Task: estimate the DFT-r2SCAN result for trimolybdenum phosphide (Mo3P) in I-42m.
Answer: shear modulus 107 GPa and Young's modulus 284 GPa